We ran DFT (PBEsol) on GaPtBa2 in R3m and found that its cell volume V (hexagonal axes, Z = 3) is 438.6 Å³. When PbTlBr3 in Pm-3m is calculated with SevenNet-l3i5 (machine-learned potential), the cell volume V (5 atoms) is 210.6 Å³ and the volume per atom is 42.12 Å³. We ran r2SCAN meta-GGA on Nb2GeB in P63/mmc and found that its cell volume V is 119.2 Å³, its number of formula units Z is 2 and its volume per atom is 14.90 Å³. We ran HSE06 hybrid DFT on argyrodite Li6PSe5Cl and found that its cell volume V (Z = 4) is 1242 Å³. When manganese(IV) fluoride in Pmmn is calculated with r2SCAN+U, the cell volume V is 234.0 Å³ and the number of atoms in the cell is 20. We ran GFN1-xTB (tight binding) on Zr3HfSe2S6 in C2 and found that its cell volume V (24 atoms) is 588.0 Å³. When gamma-Ti3Na2Cl8 is calculated with r2SCAN+rVV10, the cell volume V (hexagonal axes, 39 atoms) is 849.4 Å³. We ran SevenNet-l3i5 (machine-learned potential) on TiCo6Al6 in P6/mmm and found that its cell volume V is 165.8 Å³ and its number of atoms in the cell is 13. We ran rev-vdW-DF2 on S7F48Se in Im-3m and found that its cell volume V is 1628 Å³ and its number of atoms in the cell is 112. We ran r2SCAN meta-GGA on DyErO2Te in P21/m and found that its cell volume V is 199.1 Å³ and its number of atoms in the cell is 10. When ordered Sn0.25Si0.25Ge0.5 in Pm is calculated with DFT (PBEsol), the cell volume V (8 atoms) is 197.5 Å³. We ran DFT-LDA on zinc-blende cadmium(II) sulfide and found that its cell volume V (8 atoms) is 189.9 Å³ and its volume per atom is 23.74 Å³. We ran DFT (PBEsol) on Cr4Ti4C3N in I4mm and found that its cell volume V (24 atoms) is 251.4 Å³. We ran r2SCAN+SOC on Au3P2 in P-4m2 and found that its cell volume V (Z = 1) is 90.34 Å³. We ran DFT (PBE) on Pb4P in I4/mmm and found that its cell volume V (Z = 2) is 289.8 Å³. We ran DFT (PBEsol) on Ba3Pd4Zn4 in I-43m and found that its cell volume V is 497.8 Å³ and its number of formula units Z is 2. When Bi2NiSc in P4/nmm is calculated with PET-OMat-S (machine-learned potential), the cell volume V is 180.4 Å³ and the number of formula units Z is 2. We ran DFT (PBEsol) on brannerite-type zinc metavanadate and found that its cell volume V (Z = 2) is 196.5 Å³ and its volume per atom is 10.92 Å³. We ran HSE06 hybrid DFT on Sn4Cu in Ccce and found that its cell volume V (20 atoms) is 479.8 Å³. We ran r2SCAN meta-GGA on ZnCd3Te3Se in R3m and found that its cell volume V (hexagonal axes, 24 atoms) is 764.1 Å³. We ran HSE06 hybrid DFT on Au2MgSiSe4 in I-42m and found that its cell volume V (16 atoms) is 395.5 Å³. When Ba7CaPb16 in Pm is calculated with r2SCAN meta-GGA, the cell volume V is 905.8 Å³ and the number of formula units Z is 1. We ran revTPSS on NaCl-type barium monoxide and found that its cell volume V is 174.0 Å³, its number of formula units Z is 4 and its volume per atom is 21.75 Å³. When Cu2ZnGeTe4 in I-42m is calculated with DFT (PBEsol), the cell volume V (Z = 2) is 425.4 Å³. When C11b PdZr2 is calculated with r2SCAN meta-GGA, the cell volume V is 120.1 Å³ and the number of formula units Z is 2. We ran rSCAN on LaTeF in P6_3mc and found that its cell volume V is 168.4 Å³, its number of atoms in the cell is 6 and its volume per atom is 28.07 Å³. When ScMoC2 in P63/mmc is calculated with r2SCAN meta-GGA, the cell volume V is 88.64 Å³, the number of formula units Z is 2 and the volume per atom is 11.08 Å³. When CaB2C2 in I4/mcm is calculated with r2SCAN+rVV10, the cell volume V is 209.4 Å³, the number of atoms in the cell is 20 and the volume per atom is 10.47 Å³. We ran PBE+D3(BJ) on SbPF10 in P-1 and found that its cell volume V is 169.2 Å³ and its number of atoms in the cell is 12. We ran N12 on BiIn2LaTe4 in P2/m and found that its cell volume V is 280.6 Å³, its number of atoms in the cell is 8 and its volume per atom is 35.08 Å³. We ran rev-vdW-DF2 on ReMoS4 in P-6m2 and found that its cell volume V is 105.6 Å³ and its number of formula units Z is 1. When GaIn3P4 in P-43m is calculated with PBE+D3(BJ), the cell volume V is 195.0 Å³ and the number of formula units Z is 1.